Compound	Space group	Theory	Remark	Result
TaNb2Os4Ir	Pmmm	r2SCAN	-	volume of the conventional unit cell 123.8 Å³; number of atoms in the cell 8
W2SSe3	Imm2	rev-vdW-DF2	-	unit cell volume (24 atoms) 479.8 Å³
orthorhombic AgMoO₆As	Pnma, no. 62	r2SCAN	-	cell volume V (Z = 4) 473.4 Å³
cubic BiBa₃O	Pm3̄m, no. 221	PBE	-	unit cell volume (5 atoms) 163.8 Å³
orthorhombic YLaTe₃	Cmcm, no. 63	BEEF-vdW	-	unit cell volume 695.0 Å³; number of formula units Z 4
tetragonal Al₆Fe₅	I4/mmm, no. 139	r2SCAN	-	unit-cell volume 270.4 Å³; number of formula units Z 2; volume per atom 12.29 Å³
trigonal discandium carbide (Sc₂C)	P3̄m1, no. 164	PET-OMAD-S (machine-learned potential)	-	volume of the unit cell 52.65 Å³; number of atoms in the cell 3
cubic Laves phase Pt₂La	-	HSE06	-	cell volume 476.4 Å³; number of formula units Z 8; volume per atom 19.85 Å³
orthorhombic aluminum tetraoxycarbide (Al₄CO₄)	Cmc2₁, no. 36	HSE06	-	unit-cell volume 446.0 Å³; number of formula units Z 4
LiFeO3	Pnna	PET-OMat-S (machine-learned potential)	not the ground state	conventional cell volume (20 atoms) 193.3 Å³
BaLuCuTe3	Cmcm	PET-OMAD-S (machine-learned potential)	-	cell volume V 707.4 Å³; number of formula units Z 4
pyrite-type NiS2	Pa-3	revPBE	-	volume of the conventional unit cell (Z = 4) 184.4 Å³
orthorhombic barium metaniobate (BaNb₂O₆)	Pmma, no. 51	MACE-MPA-0 (machine-learned potential)	-	volume of the unit cell (Z = 2) 265.5 Å³
tetragonal Ni₂MgSi₂	I4/mmm, no. 139	r2SCAN	-	unit cell volume (10 atoms) 138.4 Å³; volume per atom 13.84 Å³
triclinic In₄S₂Te₃Se	P1, no. 1	r2SCAN	-	conventional cell volume 328.8 Å³; number of atoms in the cell 10
WRe3ON7H4	Pm	r2SCAN+rVV10	-	volume of the unit cell 145.3 Å³; number of formula units Z 1